## tetragonal Mg$_{14}$InBi (space group P4/mmm, no. 123), neutral Mg vacancy (VMg) (site 1 of 5), 32 atoms per supercell, pure elements as reference
DFT-HSE06 results
remark: doubtful: it includes the strain energy of another functional's geometry
formation enthalpy: 0.6 eV

## SrCuCl4 (space group I4/mcm)
PBEsol+DMFT results
remark: not the ground state
maximum long-time d-shell magnetic moment in the paramagnetic phase: 0.942 μ_B
maximum instantaneous local moment of a d shell: 0.974 μ_B